Formula, Space group, Theory, Result
Au2 K2 Na1, P42/mnm, r²SCAN, unit cell volume (20 atoms) 615.0 Å³; volume per atom 30.75 Å³
Ga2AlB3, P-3, r²SCAN, volume of the conventional unit cell 854.6 Å³; number of atoms in the cell 72; volume per atom 11.87 Å³